Simulation summary

formula	space group	theory	remark	result
AuAlTe2	No. 9	r²SCAN+rVV10	-	elastic stiffness constant C11 83.5 GPa; elastic stiffness constant C12 14.3 GPa; elastic stiffness constant C13 15.9 GPa; elastic stiffness constant C22 17.2 GPa; elastic stiffness constant C23 11.4 GPa; elastic stiffness constant C33 30.4 GPa
Sr2CaNi7B2	No. 166	DFT (r2SCAN)	-	spectral reflectance R(λ) at 450 nm 46 %; spectral reflectance R(λ) at 550 nm 52 %; spectral reflectance R(λ) at 633 nm 55 %; spectral reflectance R(λ) at 650 nm 56 %
Ag2PtF6	R-3	hybrid DFT (HSE06)	doubtful: it relaxed to a cell whose proportions differ from the given one's by over 8%	volume per atom 16.1 Å³ per atom
CsVOF3	No. 55	r²SCAN+U	-	T_MF 30 K; asymptotic Curie temperature -27 K; energy width of the spin-wave spectrum 17 meV; spin-wave velocity along the fastest direction 8.7 km/s